Simulation summary

| Compound | Space group | Theory | Energy above the convex hull [meV atom⁻¹] | Cohesive energy (E_coh) [eV per atom] | N(E_F) [per eV per atom] | Bare Sommerfeld coefficient [mJ/(mol K²)] | Volumetric mass density [g/cm3] |
|---|---|---|---|---|---|---|---|
| CaLaIn2 | P4/mmm | r²SCAN | 13 | 3.31 | 0.57 | 5.40 | 5.73 |